DFT results

HSE06 + SOC run on orthorhombic Ba₂CdAs₂ (Cmc2₁, orthorhombic), hole carriers finished: maximum power factor divided by relaxation time at 300 K = 5.1 ×10¹⁰ W/(m K² s), maximum power factor divided by relaxation time at 600 K = 15 ×10¹⁰ W/(m K² s), maximum power factor divided by relaxation time at 900 K = 25 ×10¹⁰ W/(m K² s)
HSE06 + SOC run on trigonal CaMgZnF₆ (P3̄1c, trigonal), electron transport finished: maximum power factor divided by relaxation time at 300 K = 3.0 ×10¹⁰ W/(m K² s), maximum power factor divided by relaxation time at 900 K = 17 ×10¹⁰ W/(m K² s)
r2SCAN + SOC run on alpha-BaSn(PO₄)₂, hole carriers finished: maximum power factor divided by relaxation time at 300 K = 14 ×10¹⁰ W/(m K² s), maximum power factor divided by relaxation time at 600 K = 25 ×10¹⁰ W/(m K² s), maximum power factor divided by relaxation time at 900 K = 29 ×10¹⁰ W/(m K² s)
HSE06 + SOC run on tetragonal InO (I4/mmm, tetragonal), hole carriers finished: maximum power factor divided by relaxation time at 300 K = 16 ×10¹⁰ W/(m K² s), maximum power factor divided by relaxation time at 600 K = 35 ×10¹⁰ W/(m K² s), maximum power factor divided by relaxation time at 900 K = 53 ×10¹⁰ W/(m K² s)
r2SCAN + SOC run on AgGaTeSe (Cc), holes (remark: The undoped crystal's own electrons and holes change the coefficient by 10 μV/K or more up to 10¹⁸ per cm³ at 900 K, and the second set's often at heavier doping and lower temperature too. Those values hang on the gap, and on giving electrons and holes the same relaxation time. r2SCAN usually makes a gap too narrow. HSE06 gives these bands a gap of 1.20 eV) finished: maximum power factor divided by relaxation time at 300 K = 7.3 ×10¹⁰ W/(m K² s), maximum power factor divided by relaxation time at 600 K = 22 ×10¹⁰ W/(m K² s), maximum power factor divided by relaxation time at 900 K = 35 ×10¹⁰ W/(m K² s)
r2SCAN + SOC run on monoclinic Zn₃Te₂Se (Cc, monoclinic), electron transport finished: largest ratio of power factor to scattering time at 600 K with a thermopower of at least 100 μV/K in magnitude = 3.7 ×10¹⁰ W/(m K² s)
HSE06 + SOC run on monoclinic Sr₃CaTi₄O₁₂ (C2, monoclinic), electron transport finished: largest ratio of power factor to scattering time at 300 K with a thermopower of at least 100 μV/K in magnitude = 26 ×10¹⁰ W/(m K² s)
HSE06 + SOC run on orthorhombic LaInS₃ (Pnma, orthorhombic), hole carriers finished: maximum power factor divided by relaxation time at 300 K = 16 ×10¹⁰ W/(m K² s), maximum power factor divided by relaxation time at 600 K = 31 ×10¹⁰ W/(m K² s), maximum power factor divided by relaxation time at 900 K = 38 ×10¹⁰ W/(m K² s)
HSE06 + SOC run on tetragonal Ag₂MgSnS₄ (P4̄2m, tetragonal), hole carriers finished: largest ratio of power factor to scattering time at 300 K with a thermopower of at least 100 μV/K in magnitude = 12 ×10¹⁰ W/(m K² s)
HSE06 + SOC run on triclinic ZnC₈O₄F₄·4H₂O (P1̄, triclinic), electron transport (remark: The electrons are so heavy that they may hop rather than move in bands, which the calculation assumes) finished: maximum power factor divided by relaxation time at 300 K = 4.4 ×10¹⁰ W/(m K² s), maximum power factor divided by relaxation time at 600 K = 3.4 ×10¹⁰ W/(m K² s), maximum power factor divided by relaxation time at 900 K = 2.5 ×10¹⁰ W/(m K² s)
HSE06 + SOC run on monoclinic RbCuPdSe₅ (P2₁/m, monoclinic), electron transport finished: maximum power factor divided by relaxation time at 300 K = 5.2 ×10¹⁰ W/(m K² s), maximum power factor divided by relaxation time at 600 K = 12 ×10¹⁰ W/(m K² s), maximum power factor divided by relaxation time at 900 K = 20 ×10¹⁰ W/(m K² s)
r2SCAN + SOC run on monoclinic Na₂BeB₂O₅ (C2/c, monoclinic), electron transport finished: maximum power factor divided by relaxation time at 300 K = 3.2 ×10¹⁰ W/(m K² s), maximum power factor divided by relaxation time at 600 K = 8.8 ×10¹⁰ W/(m K² s), maximum power factor divided by relaxation time at 900 K = 16 ×10¹⁰ W/(m K² s)